Q: What does r²SCAN give for ZrTaMnRu (P4mm)?
A: The PDOS(EF) of zirconium 4d orbitals per eV per atom of Zr is 0.18, the PDOS(EF) of tantalum 5d orbitals per eV per atom of Ta is 0.16, the PDOS(EF) of manganese 3d orbitals per eV per atom of Mn is 0.21 and the PDOS(EF) of ruthenium 4d orbitals per eV per atom of Ru is 0.17.

Task: estimate the r²SCAN + spin-orbit coupling result for hole carriers in γ-calcium orthogermanate (remark: The holes are so heavy that they may hop rather than move in bands, which the calculation assumes).
Answer: 600 K Seebeck coefficient when doped to 1e+18 carriers per cubic centimeter 788 μV/K, 600 K Seebeck coefficient when doped to 1e+19 carriers per cubic centimeter 589 μV/K, 600 K Seebeck coefficient when doped to 1e+20 carriers per cubic centimeter 391 μV/K and 600 K Seebeck coefficient when doped to 1e+21 carriers per cubic centimeter 195 μV/K

Task: estimate the r²SCAN with HSE06 band edges result for the F_O defect in garnet-type Ca3In2Si3O12.
Answer: unpaired-electron count n_unp at a net charge of +1 0.00, unpaired-electron count n_unp at a net charge of 0 1 and unpaired-electron count n_unp at a net charge of -1 0.00

Q: What does PET-OMAD-S (machine-learned potential) give for CsBeP (P63/mmc)?
A: The elastic stiffness c44 is 24.40 GPa, the isotropic Poisson ratio (VRH) is 0.153, the longitudinal wave velocity of the polycrystalline aggregate is 4.626 km/s, the shear sound speed (polycrystalline) is 2.961 km/s and the Debye temperature from elastic constants is 339.0 K.

Task: estimate the r²SCAN result for Rb2TlZrOF5 (I4mm).
Answer: electron eff. mass (ab plane) 1.4 m₀ and effective electron mass in the c direction 3.7 m₀

Task: estimate the r²SCAN+rVV10 result for the random-alloy phase of Mg0.378Zn0.622Te (F-43m).
Answer: mean nearest-neighbour Mg–Te distance 2.77 Å and mean nearest-neighbour Zn–Te distance 2.65 Å

Task: estimate the r²SCAN+rVV10 result for InSiSe3 (P-31m).
Answer: indium electric field gradient (Vzz) -1.72 ×10²¹ V/m², EFG asymmetry parameter η at the In site 0.00, absolute value of the nuclear quadrupole coupling constant of indium 32.1 MHz, highest nuclear quadrupole resonance frequency of indium 5.35 MHz, silicon electric field gradient (Vzz) -3.52 ×10²¹ V/m² and EFG asymmetry parameter η at the Si site 0.00

Q: What does r²SCAN+rVV10 give for amorphous Si25Te50S25 (remark: a learned potential made the glass)?
A: The harmonic phonon specific heat at 100 K is 0.193 J/(g K), the harmonic phonon specific heat at 150 K is 0.232 J/(g K), the harmonic phonon specific heat at 200 K is 0.257 J/(g K), the harmonic phonon specific heat at 250 K is 0.273 J/(g K), the harmonic phonon specific heat at room temperature is 0.284 J/(g K) and the harmonic phonon specific heat at 400 K is 0.297 J/(g K).

Q: What does r²SCAN+U give for MnAlIrO6 (P-31c) (remark: without LO-TO splitting)?
A: The top zone-centre optical mode is 661 cm^-1.

Q: What does HSE06 + spin-orbit coupling give for electrons in the conduction band of half-Heusler ZrCoBi?
A: The peak thermoelectric power factor per relaxation time at room temperature is 19 ×10¹⁰ W/(m K² s), the peak thermoelectric power factor per relaxation time at 600 K is 53 ×10¹⁰ W/(m K² s) and the peak thermoelectric power factor per relaxation time at 900 K is 89 ×10¹⁰ W/(m K² s).

Task: estimate the r²SCAN+rVV10 with HSE06 band edges result for the Va_Se defect in InSbSe (Pm) (site 1b at 0.08 0.5 0.81).
Answer: unpaired-electron count n_unp at a net charge of 0 0.00 and unpaired-electron count n_unp at a net charge of -1 1

Task: estimate the r²SCAN result for Sr3Pd2In9 (Immm).
Answer: PDOS(EF) of strontium 4d orbitals per eV per atom of Sr 0.36, PDOS(EF) of palladium 4d orbitals per eV per atom of Pd 0.22, PDOS(EF) of indium 5s orbitals per eV per atom of In 0.036 and PDOS(EF) of indium 5p orbitals per eV per atom of In 0.32